First-principles data

| formula | symmetry | functional | single-crystal elastic constant C11 [GPa] | single-crystal elastic constant C12 [GPa] | single-crystal elastic constant C13 [GPa] | single-crystal elastic constant C22 [GPa] | single-crystal elastic constant C23 [GPa] | single-crystal elastic constant C33 [GPa] |
|---|---|---|---|---|---|---|---|---|
| YAg6Zn6 | Immm, no. 71 | DFT-r2SCAN | 154 | 74.1 | 66.3 | 156 | 66.4 | 175 |